## Be2GeSiAs4 (I-4), holes
r2SCAN with spin–orbit coupling results
remark: The undoped crystal's own electrons and holes change the coefficient by 10 μV/K or more up to 10¹⁸ per cm³ at 900 K, and the second set's often at heavier doping and lower temperature too. Those values hang on the gap, and on giving electrons and holes the same relaxation time. r2SCAN usually makes a gap too narrow. HSE06 gives these bands a gap of 1.15 eV
highest power factor over relaxation time (with a coefficient of at least 100 microvolt per K, 300 K): 7.5 ×10¹⁰ W/(m K² s)
highest power factor over relaxation time (with a coefficient of at least 100 microvolt per K, 600 K): 30 ×10¹⁰ W/(m K² s)

## LuY₇O₁₂ (I2₁2₁2₁, No. 24), valence-band holes
r2SCAN with spin–orbit coupling results
remark: The holes are so heavy that they may hop rather than move in bands, which the calculation assumes
highest power factor over relaxation time (300 K): 3.5 ×10¹⁰ W/(m K² s)
highest power factor over relaxation time (600 K): 3.7 ×10¹⁰ W/(m K² s)
highest power factor over relaxation time (900 K): 4.2 ×10¹⁰ W/(m K² s)